Simulation summary

r2SCAN+rVV10 predicts that K4AuOBr (Cmcm) has a V/N of 31 Å^3/atom.
r2SCAN predicts that Ca3ZnAl3 (C2/m) (remark: metallic, and in good metals electrons carry most of the heat) has a K/G of 1.66, a speed of sound (longitudinal) of 5.61 km s⁻¹, a transverse sound velocity of 3.24 km s⁻¹, an average acoustic velocity of 3.59 km s⁻¹, a T_Debye of 364 K and a minimum lattice thermal conductivity of 0.78 W m-1 K-1.